DFT results

| compound | symmetry | case | theory | remark | magnetization M [μB per atom] |
|---|---|---|---|---|---|
| trigonal Cs2KBaPb2Po(CO3)2F3 | P3m1 | - | DFT (r2SCAN) | - | 0.00 |
| tetragonal Y2V2Ge2C | I4/mmm | - | DFT-PBEsol | - | 0.00 |
| rhombohedral Bi2GeSe4 | R3m | - | r2SCAN+rVV10 | - | 0.00 |
| orthorhombic Zn2BeTe3 | Cmc21 | - | hybrid DFT (HSE06) | - | 0.00 |
| triclinic La8Ga7VO24 | P-1 | - | hybrid DFT (HSE06) | - | 0.05 |
| triclinic Co2Fe3V(PO4)6 | P1 | - | r2SCAN+U | - | 0.03 |
| monoclinic RbLiUSe3 | P21/m | - | r2SCAN+rVV10 | - | 0.33 |
| diamond-cubic Ge | Fd-3m | - | hybrid DFT (HSE06) | - | 0.00 |
| rhombohedral Sr2BiAlO6 | R-3 | - | hybrid DFT (HSE06) | - | 0.00 |
| ScCoC | P42/mmc | spins ferromagnetic | r2SCAN+SOC | doubtful | 0.31 |
| RbLi2Bi3Te3S3 | C2/m | - | r2SCAN+rVV10 | - | 0.00 |
| cubic Ba2PbHfO6 | Fm-3m | - | DFT (r2SCAN) | - | 0.00 |